Au₅Al₂Sn₂ [P1̄]
functional: r2SCAN
unscreened intraband plasma energy: 5.40 eV
smallest principal Drude plasma energy ħω_p: 4.79 eV
lowest plasmon energy: 10.20 eV
localized surface plasmon resonance quality factor −ε_1/ε_2 at 633 nm: 0.75
solar absorptance of an opaque sample: 27 %
luminous transmittance of a 10 nm thick film: 21 %